First-principles data

compound & space group & theory & color coordinate L* & redness (a*) & CIELAB b* & chroma in the CIE L*a*b* colour space \\
\hline
rhombohedral YRuRh$_2$Ga$_4$ & #166 & DFT (r2SCAN) & 76 & 3 & 1 & 3 \\
orthorhombic Sr$_3$In$_8$Ge$_3$ & #71 & DFT (r2SCAN) & 85 & 0.00 & -1 & 1 \\